* Pd5Al (space group Pmmn): OFR2 volume of the unit cell 172.6 Å³, number of formula units Z 2
* TiAgF6 (space group P-1): HISS volume of the unit cell 127.9 Å³, number of formula units Z 1
* dicalcium stannide (Ca₂Sn) (space group P4/n, tetragonal): r²SCAN+rVV10 volume of the unit cell (Z = 10) 1026 Å³, volume per atom 34.20 Å³
* Li₂AgSb (space group Cmcm, orthorhombic): r²SCAN+rVV10 volume of the unit cell (Z = 4) 326.4 Å³
* Pb₄Mg₃Se₂Te₅ (space group R3m, rhombohedral): r2SCAN meta-GGA volume of the unit cell (hexagonal axes) 1604 Å³, number of atoms in the cell 42
* AgZn₂GaSe₄ (space group I4̄2m, tetragonal): DFT (PBEsol) volume of the unit cell (Z = 2) 372.7 Å³
* VCrGe₂ (space group Pnma, orthorhombic): r2SCAN meta-GGA volume of the unit cell 249.4 Å³, number of atoms in the cell 16
* H2P2ZrO6 (space group P-3m1): SevenNet-l3i5+D3(BJ) (machine-learned potential) volume of the unit cell (11 atoms) 143.5 Å³
* Ba₃GeO₄ (space group Pmn2₁, orthorhombic): HSE06 hybrid DFT volume of the unit cell 328.2 Å³, number of formula units Z 2, volume per atom 20.51 Å³
* Nb₄C₃ (space group C2/m, monoclinic): r2SCAN meta-GGA volume of the unit cell 176.4 Å³, number of atoms in the cell 14
* Li₂Cu₂F₅ (space group P1̄, triclinic): r²SCAN+U volume of the unit cell 185.6 Å³, number of atoms in the cell 18
* MoCrAs4 (space group Cm): r²SCAN+rVV10 volume of the unit cell 191.1 Å³, number of formula units Z 2